GaTi₂Zn₃ (space group Pmm2, No. 25) by r2SCAN -> energy above the hull (EAH) 43 meV/atom, cohesion energy 3.09 eV atom⁻¹, N(EF) 0.54 per eV per atom, bare electronic specific heat coefficient γ 7.68 mJ/(mol K²), density 6.68 g/cm^3
Ag₆ScZr (space group Pmm2, No. 25) by r2SCAN -> energy above the hull (EAH) 29 meV/atom, cohesion energy 3.49 eV atom⁻¹, N(EF) 0.53 per eV per atom, bare electronic specific heat coefficient γ 10.08 mJ/(mol K²), density 8.94 g/cm^3
Hf3CuAu2Al3 (space group P-62m) by r2SCAN -> energy above the hull (EAH) 12 meV/atom, cohesion energy 5.06 eV atom⁻¹, N(EF) 0.33 per eV per atom, bare electronic specific heat coefficient γ 7.02 mJ/(mol K²), density 11.32 g/cm^3, energy of formation including the spin-orbit interaction -0.587 eV atom⁻¹
CrO₆PtRh (space group P3̄1c, No. 163) by r2SCAN -> energy above the hull (EAH) 85 meV/atom, cohesion energy 4.69 eV atom⁻¹, N(EF) 0.53 per eV per atom, bare electronic specific heat coefficient γ 11.34 mJ/(mol K²), density 8.20 g/cm^3, energy of formation including the spin-orbit interaction -1.184 eV atom⁻¹